First-principles data

| crystal | space group | functional | remark | result |
|---|---|---|---|---|
| intermetallic Pt9Ag17Sn | R3m | r2SCAN | - | volume of the unit cell (hexagonal axes, 81 atoms) 1338 Å³; volume per atom 16.52 Å³ |
| CuPt-ordered In2PAs | - | GFN1-xTB (tight binding) | - | unit cell volume (hexagonal axes) 326.8 Å³; number of formula units Z 3 |
| ordered Hg0.4Zn0.6Se0.8Te0.2 | R3m | r2SCAN | - | unit cell volume (hexagonal axes) 796.3 Å³; number of atoms in the cell 30 |
| Ag4BrCl3 | P-43m | r²SCAN+D3(BJ) | - | volume of the conventional unit cell 216.8 Å³; number of formula units Z 1; volume per atom 27.10 Å³ |
| cerium nickel antimonide Ce3NiSb6 | C2/m | r2SCAN | - | volume of the conventional unit cell 1096 Å³; number of atoms in the cell 40 |
| Co2Li4OF7 | Pc | r²SCAN+U | - | cell volume (Z = 2) 286.7 Å³; volume per atom 10.24 Å³ |
| GdRhGa | C2/m | PET-OMat-S (machine-learned potential) | - | unit cell volume 249.3 Å³; number of atoms in the cell 12 |
| cadmium strontium calcium oxide CdSr2Ca2O5 | Cm | PBEsol | - | unit cell volume (20 atoms) 295.3 Å³ |
| fcc Fe | Fm-3m | revPBE | not the ground state | unit cell volume (4 atoms) 43.92 Å³; volume per atom 10.98 Å³ |
| lithium bromide Li2Br3 | R-3c | SevenNet-l3i5 (machine-learned potential) | doubtful: it relaxed to a cell whose proportions differ from the given one's by over 8% | volume of the conventional unit cell (hexagonal axes) 737.2 Å³; number of atoms in the cell 30; volume per atom 24.57 Å³ |
| intermetallic La2RhIn8 | P4/mmm | r2SCAN | - | volume of the unit cell 277.3 Å³; number of atoms in the cell 11; volume per atom 25.21 Å³ |
| magnesium palladium selenide MgPd5Se | P4/mmm | PET-OMat-S (machine-learned potential) | - | cell volume V 114.8 Å³; number of atoms in the cell 7; volume per atom 16.40 Å³ |
| ordered Hg0.25Cd0.75Se0.5Te0.5 | Cmm2 | LDA | - | conventional cell volume 478.5 Å³; number of atoms in the cell 16 |
| ordered GaP0.875As0.125 | F-43m | PET-MAD-S 1.6+D3(BJ) (machine-learned potential) | - | unit cell volume 1294 Å³; number of atoms in the cell 64 |
| D019 Ir3Mo | - | r2SCAN | - | cell volume 115.0 Å³; number of formula units Z 2 |
| TiRuRhZn | F-43m | PET-OMat-S (machine-learned potential) | - | unit cell volume 226.6 Å³; number of atoms in the cell 16; volume per atom 14.16 Å³ |